Calculated properties

[r²SCAN] tetragonal SnAg2LaGe (I4mm, tetragonal): imaginary dielectric function ε2 (interband only) at 0.5 eV = 8.7, imaginary dielectric function ε2 (interband only) at 0.75 eV = 43, imaginary dielectric function ε2 (interband only) at 1 eV = 41, imaginary dielectric function ε2 (interband only) at 1.25 eV = 25, imaginary dielectric function ε2 (interband only) at 1.5 eV = 18, imaginary dielectric function ε2 (interband only) at 2 eV = 16